r2SCAN meta-GGA predicts that Nb2OsB2 (P4/mnc, tetragonal) has an absorption of a small sphere in water (400 to 700 nm) of 11 μm²/μm³ and an absorption of a small sphere in water (700 to 1350 nm) of 4.5 μm²/μm³.
r2SCAN meta-GGA gives YMg4Ir (Pmma, orthorhombic) an absorption of a small sphere in water (400 to 700 nm) of 22 μm²/μm³ and an absorption of a small sphere in water (700 to 1350 nm) of 4.6 μm²/μm³.
r2SCAN meta-GGA gives CrMn2B4 (Immm, orthorhombic) an absorption of a small sphere in water (400 to 700 nm) of 14 μm²/μm³ and an absorption of a small sphere in water (700 to 1350 nm) of 4.9 μm²/μm³.
r2SCAN meta-GGA predicts that PtZn5 (C2/m, monoclinic) has an absorption of a small sphere in water (400 to 700 nm) of 15 μm²/μm³ and an absorption of a small sphere in water (700 to 1350 nm) of 3.3 μm²/μm³.
r2SCAN meta-GGA predicts that Pd2PtBi4 (R-3m, rhombohedral) has an absorption of a small sphere in water (400 to 700 nm) of 18 μm²/μm³ and an absorption of a small sphere in water (700 to 1350 nm) of 3.7 μm²/μm³.
r2SCAN meta-GGA gives Sr2Ni12P7 (P-6, hexagonal) an absorption of a small sphere in water (400 to 700 nm) of 22 μm²/μm³ and an absorption of a small sphere in water (700 to 1350 nm) of 6.1 μm²/μm³.
r2SCAN meta-GGA predicts that Ca4IrCu (C2/c, monoclinic) has an absorption of a small sphere in water (400 to 700 nm) of 34 μm²/μm³ and an absorption of a small sphere in water (700 to 1350 nm) of 6.6 μm²/μm³.
r2SCAN meta-GGA predicts that Sc3Ru2In3 (P-62m) has an absorption of a small sphere in water (400 to 700 nm) of 17 μm²/μm³ and an absorption of a small sphere in water (700 to 1350 nm) of 4.8 μm²/μm³.
r2SCAN meta-GGA gives Zr9Mo4Co (P63/mmc, hexagonal) an absorption of a small sphere in water (400 to 700 nm) of 12 μm²/μm³ and an absorption of a small sphere in water (700 to 1350 nm) of 3.6 μm²/μm³.
r2SCAN meta-GGA gives TiMoSb4 (Cm, monoclinic) an absorption of a small sphere in water (400 to 700 nm) of 7.9 μm²/μm³ and an absorption of a small sphere in water (700 to 1350 nm) of 2.7 μm²/μm³.
r2SCAN meta-GGA gives Sc3HfAl8 (R3m, rhombohedral) an absorption of a small sphere in water (400 to 700 nm) of 13 μm²/μm³ and an absorption of a small sphere in water (700 to 1350 nm) of 3.3 μm²/μm³.
r2SCAN meta-GGA predicts that SrScPt2 (R-3m, rhombohedral) has an absorption of a small sphere in water (400 to 700 nm) of 17 μm²/μm³ and an absorption of a small sphere in water (700 to 1350 nm) of 6.3 μm²/μm³.